crystal & symmetry & method & remark & result \\
\hline
Ca$_4$GeSe$_5$ & No. 79 & HSE06 & - & unit cell volume (Z = 2) 516.2 Å³; volume per atom 25.81 Å³ \\
La$_4$Sc$_2$O & No. 139 & r2SCAN & - & unit cell volume 433.4 Å³; number of atoms in the cell 14 \\
LaAu$_2$GaGe & No. 107 & r2SCAN & - & unit cell volume 208.5 Å³; number of atoms in the cell 10 \\
Ti5TaCo4 & P4/mmm & r2SCAN & - & unit cell volume 142.0 Å³; number of formula units Z 1 \\
YAuAgGa & No. 44 & SOGGA & - & unit cell volume 150.0 Å³; number of formula units Z 2 \\
LiAsO$_3$ & No. 160 & PBE+D3(BJ) & doubtful & unit cell volume (hexagonal axes, Z = 3) 227.0 Å³ \\
Zr$_2$Cu$_2$GeSiSb$_2$ & No. 115 & LDA & - & unit cell volume 139.7 Å³; number of atoms in the cell 8; volume per atom 17.47 Å³ \\
AcNi2Sn2 & I4/mmm & r2SCAN & - & unit cell volume 218.6 Å³; number of atoms in the cell 10 \\
La$_7$Ag$_8$GaO$_{16}$ & No. 8 & B3LYP & - & unit cell volume 1237 Å³; number of formula units Z 2 \\
Sc$_2$ZrAs$_2$Se$_2$ & No. 12 & r2SCAN+rVV10 & - & unit cell volume 966.4 Å³; number of atoms in the cell 42 \\
VRhCoPd & No. 47 & MACE-MPA-0 (machine-learned potential) & - & unit cell volume (Z = 1) 53.13 Å³ \\
ScTaGa$_2$As$_2$ & No. 22 & SevenNet-0 (machine-learned potential) & - & unit cell volume 411.9 Å³; number of formula units Z 4; volume per atom 17.16 Å³ \\
RhVOF$_4$ & No. 2 & r2SCAN+U & - & unit cell volume 670.3 Å³; number of formula units Z 8 \\
GaSbO4 & Cmmm & HSE06 & - & unit cell volume (Z = 2) 129.0 Å³ \\
BaSi$_4$O$_9$ & No. 5 & MACE-MPA-0 (machine-learned potential) & - & unit cell volume (Z = 2) 329.2 Å³ \\
CdNbAu$_2$ & No. 123 & HSE06 & - & unit cell volume (Z = 1) 72.23 Å³ \\
TiTc & Pm-3m & r2SCAN & - & unit cell volume (2 atoms) 29.52 Å³ \\
pyrochlore Yb$_2$Ti$_2$O$_7$ & - & revTPSS & - & unit cell volume (88 atoms) 1015 Å³ \\
Ge5C2F2 & P-1 & r2SCAN+rVV10 & - & unit cell volume 937.4 Å³; number of formula units Z 6; volume per atom 17.36 Å³ \\
La4Os12Ir3As49 & R3 & r2SCAN & - & unit cell volume (hexagonal axes) 3823 Å³; number of atoms in the cell 204 \\
NiV2S4 & C2/m & r2SCAN & - & unit cell volume (14 atoms) 225.0 Å³; volume per atom 16.07 Å³ \\
Sr$_4$Ta$_2$O$_9$ & No. 165 & r2SCAN & - & unit cell volume 458.1 Å³; number of formula units Z 2 \\
LuMg$_2$In & No. 123 & r2SCAN & - & unit cell volume (4 atoms) 92.88 Å³ \\
Mg$_2$Zn$_4$InGa$_3$O$_{12}$ & No. 6 & PBEsol & - & unit cell volume (22 atoms) 254.9 Å³ \\